Computed values

Hole-type charge carriers in Bi₂Pd₃S₂ (C2/m) was studied in HSE06 with spin–orbit coupling, where its S (600 K, doping 1e+18 cm⁻³) equals -9 uV/K, its S (600 K, doping 1e+19 cm⁻³) equals -9 uV/K, its S (600 K, doping 1e+20 cm⁻³) equals -9 uV/K and its S (600 K, doping 1e+21 cm⁻³) equals -13 uV/K.